YO (Fddd)
functional: r²SCAN
dNN(Y–O): 2.24 angstrom

InZnSr2 (Fm-3m)
functional: r²SCAN
dNN(Sr–In): 3.45 angstrom
dNN(Sr–Zn): 3.45 angstrom